Simulation summary

ordered Mg0.5Hg0.5S (space group Pmc21, #26); GGA-PBEsol (remark: doubtful); mean electronic dielectric constant ε∞: 6.211; lattice thermal conductivity (κxx + κyy + κzz)/3 at 300 K: 2.096 W m-1 K-1; κl,avg (300 K, no isotope scattering): 2.119 W m-1 K-1; long-wavelength index of refraction (isotropic average): 2.492
K2YBiSe3S (space group Pm, #6); GGA-PBEsol; mean electronic dielectric constant ε∞: 6.820; long-wavelength index of refraction (isotropic average): 2.611
LaAu2InO4 (lanthanum gold indium oxide) (space group P-3m1, #164); r2SCAN+D3(BJ)-ATM (remark: doubtful); mean electronic dielectric constant ε∞: 5.374; long-wavelength index of refraction (isotropic average): 2.318
Cs3BS3 (space group P63/m); r²SCAN; mean electronic dielectric constant ε∞: 2.296; long-wavelength index of refraction (isotropic average): 1.515; extraordinary minus ordinary refractive index: -0.009
SiO2 (space group C2221), +3.6% shear strain between [100] and [010]; r2SCAN+D3(BJ)-ATM; mean electronic dielectric constant ε∞: 2.154; long-wavelength index of refraction (isotropic average): 1.468; vs experiment: unstrained SiO2 (amorphous): electronic permittivity = 2.25; unstrained SiO2 (quartz): refractive index = 1.544 (at 589 nm, uniaxial crystal)
KRb3Pd2O4 (potassium rubidium palladium oxide) (space group Cm, #8); r2SCAN+D3(BJ); mean electronic dielectric constant ε∞: 4.191; long-wavelength index of refraction (isotropic average): 2.047
Ba4Te3S (space group Pm-3m); r²SCAN; mean electronic dielectric constant ε∞: 5.100; long-wavelength index of refraction (isotropic average): 2.258; extraordinary minus ordinary refractive index: 0.000
Zn2GeSe4 (space group I-42m, #121); r2SCAN+D3(BJ)-ATM; mean electronic dielectric constant ε∞: 6.699; long-wavelength index of refraction (isotropic average): 2.588